First-principles data

According to r²SCAN, KNa4PI2 (R-3m) has a magnetization M of 0.0 μ_B/atom.
At the r²SCAN level, Mg2Pd2Au3 (C2/m, #12) shows a stiffness coefficient c46 of 5.8 GPa.
At the r2SCAN+rVV10 level, NiCoSe2 (P-4m2, #115) shows an average Ni Bader charge of 0.29 e, an average Co Bader charge of 0.57 e and an average Se Bader charge of -0.43 e.
According to SCAN, Cd3Sb2 (P-3m1, #164) (with the lattice vectors of In3Sb2) has a N(E) within ~0.2 eV of EF of 0.397 states/eV per atom.
According to r²SCAN, YCo5Ga7 (Imm2) has an EFG tensor eigenvalue Vzz for Y of -1.88 ×10²¹ V/m² and an asymmetry parameter of the electric field gradient at Y of 0.46.
At the r²SCAN level, ordered Mg0.8Zn0.2 (I4/m, #87) shows an intraband plasma frequency of 7.56 eV, an rms electron group velocity at EF of 11.0 ×10⁵ m/s, a ρ·λ of 9.99 ×10⁻¹⁶ Ω m², a smallest principal plasma frequency of 6.98 eV, a maximum Drude plasma frequency of 8.61 eV and a product of bulk resistivity and mean free path (ρ0λ) along the optimal axis of 8.16 ×10⁻¹⁶ Ω m².
At the r²SCAN level, ScAg4Zn5 (P4/mmm, #123) shows a ρ × λ (worst axis) of 13.5 ×10⁻¹⁶ Ω m².
At the r²SCAN level, Mg3WN3 (Cmcm, #63) shows a theoretical energy gap including spin-orbit interaction of 0.00 eV.
According to r2SCAN+rVV10, SrCaPbCl6 (P42nm, #102) has a me* (DOS) of 9.8 m_e, an effective density of states for electrons at T = 300 K of 7.7e+20 cm^-3, an energy of the next conduction band above the lowest one of 0.00 eV, a valence-band hole effective mass of 2.1 m_e, a m*_DOS,h of 7.5 m_e and an effective DOS Nv (T = 300 K) of 5.1e+20 cm^-3.
At the r2SCAN+rVV10 level, Sb3AsTe3 (R-3m, #166) shows an orbital-resolved DOS at EF for Sb 5s (eV⁻¹ per Sb atom) of 0.002, an orbital-resolved DOS at EF for Sb 5p (eV⁻¹ per Sb atom) of 0.065, an orbital-resolved DOS at EF for As 4s (eV⁻¹ per As atom) of 0.011, an orbital-resolved DOS at EF for As 4p (eV⁻¹ per As atom) of 0.014, an orbital-resolved DOS at EF for Te 5s (eV⁻¹ per Te atom) of 0.006 and an orbital-resolved DOS at EF for Te 5p (eV⁻¹ per Te atom) of 0.017.
At the r2SCAN shifted to the HSE06 gap + spin-orbit coupling level, Ba2SrBi2 (Cmc21, #36) shows a theoretical absorption threshold measured from the band-gap energy of 0.16 eV, a photon energy hν at the 10 per micron onset of direct absorption of 1.77 eV, an α at 589 nm (direct transitions only) of 25 per μm and an ideal solar cell efficiency η (thickness L = 0.5 μm, direct absorption) of 26.1 %.
At the r²SCAN level, AgSb5O13 (Cmcm, #63) shows a lattice vibrational free energy at 50 K of 71 meV/atom, a lattice vibrational free energy at 100 K of 70 meV/atom, a lattice vibrational free energy at 200 K of 60 meV/atom, a lattice vibrational free energy at 298 K of 44 meV/atom, a lattice vibrational free energy at 600 K of -42 meV/atom and a lattice vibrational free energy at 1000 K of -210 meV/atom.